Simulation summary

SiB₆ (Pm3̄m) / r²SCAN+D3 (remark: D3 may have made this false; from a calculation that gave no moduli) / second-order elastic constant C11 427 GPa / second-order elastic constant C12 23.3 GPa / second-order elastic constant C13 23.3 GPa / second-order elastic constant C33 427 GPa / second-order elastic constant C44 -13.8 GPa / second-order elastic constant C66 -13.8 GPa
TiMo₄Al₃ intermetallic (I4/mmm) / DFT (r2SCAN) (remark: doubtful: the cell is unstable against strain in DFT) / second-order elastic constant C11 182.3 GPa / second-order elastic constant C12 266.1 GPa / second-order elastic constant C13 122.1 GPa / second-order elastic constant C33 302.3 GPa / second-order elastic constant C44 82.58 GPa